With r²SCAN+U, we obtain for NH5FeBP2O9 (space group P21/c) a total magnetic moment per formula unit of 0.00 μB. With TPSS, we obtain for Fe7Ga (space group I4/mmm) a total magnetic moment per formula unit of 16.6 μB. With DFT (r2SCAN), we obtain for MnAlPa2O8 (space group C2/m) a total magnetic moment per formula unit of 0.00 μB. Calculations on MoMn2O6 (space group P-1) with r²SCAN+U yield a total magnetic moment per formula unit of 1.50 μB.